| Compound | Symmetry | Theory | Cell volume V (5 atoms) [Å³] |
|---|---|---|---|
| Bi$_{2}$CF$_{2}$ | P-3m1, trigonal | DFT (PBEsol) | 83.75 |